DFT results

When orthorhombic Sr3In5 (Cmcm, #63) is calculated with r2SCAN meta-GGA, the λ is 0.23, the Σλ_ν/λ for the three lowest phonon branches (ν = 1–3) is 9 %, the superconducting critical temperature T_c is 0.00 K, the anisotropic superconducting transition temperature is 0.00 K, the phonon-enhanced Sommerfeld coefficient is 6.7 mJ/(K² mol of formula units) and the density of states at the Fermi level for both spins is 0.29 per eV per atom. When hexagonal CsMnBr3 (P6_3/mmc, #194) is calculated with r2SCAN+U+rVV10, the electron effective mass is 3.40 mₑ.